Calculated properties

Within GGA-PBEsol, monoclinic YInF6 (C2) is found to have a unit cell volume of 305.2 Å³ and a number of atoms in the cell of 16.
AuCuGa2Te4 (I-42m) was studied in r2SCAN+SOC, where its unit cell volume equals 458.6 Å³ and its number of formula units Z equals 2.
tetragonal KLiS (P4/nmm) was studied in HSE, where its unit cell volume (Z = 2) equals 129.5 Å³.
Ta7Mo (Cmmm) was studied in HSE, where its unit cell volume (Z = 2) equals 283.6 Å³.
Within r2SCAN+rVV10, triclinic BaSrSbO4 (P1) is found to have a unit cell volume of 231.3 Å³ and a number of atoms in the cell of 14.
IrSi3BP4 (P1) was studied in GGA-PBE, where its unit cell volume (Z = 1) equals 141.6 Å³ and its volume per atom equals 15.73 Å³.
Within GGA-PBEsol, TiW3 (Immm) is found to have a unit cell volume of 124.4 Å³ and a number of atoms in the cell of 8.
monoclinic ordered Cs0.5Na0.5Sn0.25Si2.75As2.5P0.5 (Pm) was studied in r2SCANh, where its unit cell volume equals 776.2 Å³, its number of atoms in the cell equals 28 and its volume per atom equals 27.72 Å³.